DFT results

Q: What does r2SCAN give for Y2GaTe [R-3m] (temperature: 300)?
A: The τ_4ph⁻¹/τ_tot⁻¹ for heat-carrying modes (r2SCAN-BTE, T = 300 K) is 6.5 % and the thermal-conductivity-weighted median phonon mean free path at 300 K from r2SCAN BTE calculations is 19.2 nm.